Simulation summary

[HSE06+D3(BJ)] ZrVS4 in Cm: volume of the unit cell = 225.1 Å³, number of formula units Z = 2
[LDA] PdLaGe2Si in No. 107: unit cell volume (10 atoms) = 188.1 Å³
[PBE] empressite (AgTe): unit-cell volume (32 atoms) = 875.1 Å³
[MACE-MPA-0 (machine-learned potential)] NiRh5Ir4 in No. 123: cell volume V (10 atoms) = 139.7 Å³